The (100) facet of In<sub>4</sub>IrCa (No. 51) (top layer a half layer of In, then In and CaIrIn) was studied in r²SCAN, where its outward displacement of the outermost In atoms relative to the slab centre equals 0.17 Å.